{"formula": "TlNpTiO6", "sg": "P312, no. 149", "xc": "r2SCAN meta-GGA", "cell volume V (9 atoms) [Å³]": 151.0, "volume per atom [Å³]": 16.78}
{"formula": "Hg2Mo2Ni3Ir", "sg": "I4mm, no. 107", "xc": "PET-OMat-S (machine-learned potential)", "unit cell volume [Å³]": 239.3, "number of atoms in the cell": 16}
{"formula": "Pb4SeSTe2", "sg": "P2/m, no. 10", "xc": "MACE-MPA-0 (machine-learned potential)", "volume of the conventional unit cell [Å³]": 256.3, "number of formula units Z": 1, "volume per atom [Å³]": 32.03}
{"formula": "Cs4FeO3", "sg": "P-1, no. 2", "xc": "PBE+U", "conventional cell volume [Å³]": 451.2, "number of atoms in the cell": 16}